## Rb4GeO4 (C2/c)
the study of doping limits (r2SCAN, against HSE06's band edges) results
n-type doping limit below the conduction-band bottom: -0.01 eV

## α-LiAlH4 (P21/c)
DFT-r2SCAN results
elastic constant (C46): -0.3 GPa

## Cr4Mn5 (I4/mmm)
DFT-r2SCAN results
log moment slope with log volume: 0.79
hydrostatic bulk modulus: 86.8 GPa

## Se8Ta3W (Cm, #8)
r2SCAN+rVV10 results
plasma frequency: 1.05 eV
rms Fermi velocity: 2.33 ×10⁵ m/s
resistivity times mean free path: 117 ×10⁻¹⁶ Ω m²
lowest plasma frequency: 0.80 eV
highest plasma frequency: 1.29 eV
resistivity times mean free path along best axis: 92.2 ×10⁻¹⁶ Ω m²

## O6SrTcTe (P312, #149)
DFT-r2SCAN results
volume: 14 Å³/atom

## Ca2Ir2Pa (C2/c, #15)
DFT-r2SCAN results
volume: 25 Å³/atom

## Al4NiPtRu2(110) (P4mm, #99), 4.3 Å film
DFT-PBEsol results
surface energy: 2.2 J/m2

## O4SiTi (P6_3mc, #186), V_{Ti}⁰ center, 36-atom cell
DFT-HSE06 results
remark: doubtful
calculated widest gap near the Fermi level: 2.460 eV
calculated gap between filled and empty levels: 2.460 eV
net spin moment of the cell: 2 μB
largest spin moment on one atom: 0.729 μB